DFT results

## LaMg<sub>2</sub>Ni<sub>3</sub> (space group P6/mmm, No. 191)
r²SCAN results
unscreened plasma energy of free electrons: 4.22 eV
least unscreened plasma energy over polarisations: 3.51 eV
lowest plasmon: 9.21 eV
sunlight absorbed by an opaque piece: 45 %
daylight through a 10 nm film: 28 %
width of hyperbolic range: 0.00 eV

## CaAg2Al2 (space group I4/mmm)
r²SCAN results
interband ε2 (0.5 eV): 52
interband ε2 (0.75 eV): 27
interband ε2 (1 eV): 23
interband ε2 (1.25 eV): 24
interband ε2 (1.5 eV): 13
interband ε2 (2 eV): 14